Calculated properties

formula, space group, system, method, calculated junction material's electronic gap including spin–orbit effects [eV]
LiSi2P3, Cmc21, "donors: 10, acceptors: 10, bias: 0.3", "HSE06 with spin-orbit coupling, on the junction's k-mesh", 2.11